Computed values

r2SCAN predicts that NiRu4Ir5 (P4/mmm) has an intensity reflection coefficient at 450 nm of 74 %, an intensity reflection coefficient at 550 nm of 74 %, an intensity reflection coefficient at 633 nm of 74 % and an intensity reflection coefficient at 650 nm of 74 %.